Computed values

- interface of GaAs with SiGe (87.5% Ge) on a (110) Ge substrate: HSE06 + SOC hole barrier from the first layer into the second -0.501 eV, calculated first layer's gap 1.306 eV, calculated second layer's gap 0.767 eV